DFT results

r²SCAN gives orthorhombic BaNi2As4 (Immm, no. 71) an unscreened intraband plasma energy of 2.95 eV, a minimum unscreened ħω_p over polarizations of 2.38 eV, a ħω of the lowest plasmon of 13.29 eV, a plasmonic FOM (−Re ε/Im ε) at 633 nm of 0.04, a total solar absorptance of an opaque surface of 49 % and a visible light transmission (VLT) through a 10 nm film of 31 %. r²SCAN predicts that Y2Co14Ga3 (R3m) has a shortest Co–Co bond length of 2.31 angstrom, a shortest Co–Ga distance of 2.47 angstrom and a shortest Y–Co distance of 2.93 angstrom. r²SCAN gives cubic ErTl3 (Pm-3m, no. 221) an absorption cross section per particle volume (C_abs/V) for a small sphere immersed in water, 400 to 700 nm of 15 μm²/μm³ and an absorption cross section per particle volume (C_abs/V) for a small sphere immersed in water, 700 to 1350 nm of 2.6 μm²/μm³. r2SCAN+rVV10 gives OsO3F2 (P21/c) an elastic tensor component C46 of 3.2 GPa.